Computed values

[r2SCAN+SOC] CdAg2GeTeSe3 (Cm) (remark: The undoped crystal's own electrons and holes change the coefficient by 10 μV/K or more up to 10¹⁸ per cm³ at 300 K, up to 10¹⁹ at 600 K and up to 10²⁰ at 900 K, and the second set's often at heavier doping and lower temperature too. Those values, of which some even have their sign reversed, hang on the gap, and on giving electrons and holes the same relaxation time. r2SCAN usually makes a gap too narrow. HSE06 gives these bands a gap of 0.65 eV): undoped Seebeck coefficient with scattering by density of states (300 K) = -280 μV/K, undoped Seebeck coefficient with scattering by density of states (600 K) = -133 μV/K, undoped Seebeck coefficient with scattering by density of states (900 K) = -89 μV/K
[r2SCAN+SOC] Bi4Au3La3 (I-43d) (remark: The undoped crystal's own electrons and holes change the coefficient by 10 μV/K or more up to 10¹⁸ per cm³ at 300 K, up to 10²⁰ at 600 K and up to 10²⁰ at 900 K, and the second set's often at heavier doping and lower temperature too. Those values, of which some even have their sign reversed, hang on the gap, and on giving electrons and holes the same relaxation time. r2SCAN usually makes a gap too narrow. HSE06 gives these bands a gap of 0.49 eV): undoped Seebeck coefficient with scattering by density of states (300 K) = -631 μV/K, undoped Seebeck coefficient with scattering by density of states (600 K) = -327 μV/K, undoped Seebeck coefficient with scattering by density of states (900 K) = -219 μV/K
[r2SCAN+SOC] BiCa3As (Pmmn) (remark: The undoped crystal's own electrons and holes change the coefficient by 10 μV/K or more up to 10¹⁹ per cm³ at 900 K, and the second set's often at heavier doping and lower temperature too. Those values, of which some even have their sign reversed, hang on the gap, and on giving electrons and holes the same relaxation time. r2SCAN usually makes a gap too narrow. HSE06 gives these bands a gap of 0.90 eV): undoped Seebeck coefficient with scattering by density of states (600 K) = -78 μV/K, undoped Seebeck coefficient with scattering by density of states (900 K) = -27 μV/K
[HSE06+SOC] Cu2MgSnSe4 (I-4): undoped Seebeck coefficient with scattering by density of states (600 K) = -764 μV/K, undoped Seebeck coefficient with scattering by density of states (900 K) = -500 μV/K
[r2SCAN+SOC] Ca3Si2P4 (P21/c) (remark: The undoped crystal's own electrons and holes change the coefficient by 10 μV/K or more up to 10¹⁸ per cm³ at 900 K, and the second set's often at heavier doping and lower temperature too. Those values hang on the gap, and on giving electrons and holes the same relaxation time. r2SCAN usually makes a gap too narrow. HSE06 gives these bands a gap of 1.52 eV): undoped Seebeck coefficient with scattering by density of states (600 K) = 216 μV/K, undoped Seebeck coefficient with scattering by density of states (900 K) = 44 μV/K
[r2SCAN+SOC] NaCl-type PrP (remark: The undoped crystal's own electrons and holes change the coefficient by 10 μV/K or more up to 10²⁰ per cm³ at 300 K, up to 10²¹ at 600 K and up to 10²¹ at 900 K, and the second set's often at heavier doping and lower temperature too. Those values, of which some even have their sign reversed, hang on the overlap, and on giving electrons and holes the same relaxation time. r2SCAN can close a real gap. In the DFT code and without spin-orbit coupling, HSE06 gives these bands no gap): undoped Seebeck coefficient with scattering by density of states (300 K) = -6 μV/K, undoped Seebeck coefficient with scattering by density of states (600 K) = -13 μV/K, undoped Seebeck coefficient with scattering by density of states (900 K) = -19 μV/K
[r2SCAN+SOC] ReTi2B2 (P4/mbm) (remark: The undoped crystal's own electrons and holes change the coefficient by 10 μV/K or more up to 10²¹ per cm³ at 300 K, up to 10²¹ at 600 K and up to 10²¹ at 900 K, and the second set's often at heavier doping and lower temperature too. Those values hang on the overlap, and on giving electrons and holes the same relaxation time. r2SCAN can close a real gap. HSE06 gives these bands no gap): undoped Seebeck coefficient with scattering by density of states (300 K) = 4 μV/K, undoped Seebeck coefficient with scattering by density of states (600 K) = 6 μV/K, undoped Seebeck coefficient with scattering by density of states (900 K) = 8 μV/K
[r2SCAN+SOC] AuSr2As (Fm-3m) (remark: The undoped crystal's own electrons and holes change the coefficient by 10 μV/K or more up to 10¹⁸ per cm³ at 600 K and up to 10¹⁹ at 900 K, and the second set's often at heavier doping and lower temperature too. Those values hang on the gap, and on giving electrons and holes the same relaxation time. r2SCAN usually makes a gap too narrow. HSE06 gives these bands a gap of 0.72 eV): undoped Seebeck coefficient with scattering by density of states (600 K) = 50 μV/K, undoped Seebeck coefficient with scattering by density of states (900 K) = 32 μV/K